DFT results

Within PET-MAD-S 1.6 (machine-learned potential), YLa4Ca (P4/mmm) is found to have a volume of the conventional unit cell (Z = 1) of 221.0 Å³.